DFT results

rhombohedral perovskite AlLaO₃, temperature: 600 by Boltzmann equation in r²SCAN → avg. lattice thermal conductivity (LTC) at 600 K with the r2SCAN meta-GGA 5.5 W m-1 K-1, smallest eigenvalue of the κ_L tensor at 600 K (r2SCAN-BTE) 5.24 W m-1 K-1, κ_L,max/κ_L,min at 600 K (r2SCAN, BTE) 1.15, average frequency-normalised phonon linewidth at 600 K (Boltzmann transport, r2SCAN) 4.60 %, fractional contribution of intermode tunnelling to κ_ph at T = 600 K from the phonon Boltzmann equation in r2SCAN 18.00 %